Ba4CuAuBi2 (P4/mmm) by HSE -> average electron effective mass 0.15 mₑ
Sr2FeCuO4 (C2/m), 2/2 superlattice by r²SCAN (remark: not the ground state) -> average electron effective mass 3.91 mₑ
Cs6OSe2 (P-3m1) by r2SCAN+D3(BJ) -> average electron effective mass 0.42 mₑ
SrTeF6 (C2/m) by rev-vdW-DF2 (remark: doubtful) -> average electron effective mass 1.23 mₑ
BiTeF (R-3m) by GGA-PBEsol -> average electron effective mass 0.14 mₑ
C26H34Ag2N10O6 (P-1) by r2SCAN+rVV10 -> average electron effective mass 7.50 mₑ
C16H18Cl2O2Sn (P-1) by r2SCAN+rVV10 -> average electron effective mass 3.80 mₑ
Ca3Zn5S7Se (P3m1) by r²SCAN -> average electron effective mass 0.24 mₑ
K3MnRh3S8 (R-3m) by r²SCAN -> average electron effective mass 0.95 mₑ
C7H6N2O5 (Cc) by r2SCAN+rVV10 -> average electron effective mass 12.00 mₑ
ordered Mg0.4Hg0.4Zn0.2S (Cm) by r2SCAN+D3(BJ)-ATM -> average electron effective mass 0.20 mₑ
Na3TaSe4 (I-42m) by GGA-PBEsol -> average electron effective mass 0.96 mₑ